First-principles data

AgC3O4N (Pbca)
functional: r²SCAN
electron effective mass along a: 6.3 m_0
effective electron mass in the c direction: 6.8 m_0
conduction-band effective mass along b: 9.8 m_0

Al1 Cu1 Te4 Zn2 (No. 121)
functional: DD-RSH-CAM with spin-orbit coupling
calculated E_g^dir − E_g (DD-RSH-CAM): 0.00 eV

BSi2As (I-42d), -0.5% biaxial strain in the (100) plane
functional: r²SCAN+SOC
calculated direct band gap: 0.193 eV

Zr2N2S (P63/mmc)
functional: r²SCAN
constant-volume temperature coefficient of the bandgap at 300 K: -0.04 meV/K
band gap ZPR at fixed lattice parameters: -101 meV
explicit electron-phonon contribution to the E_g shift at 300 K (zero-point plus thermal): -102 meV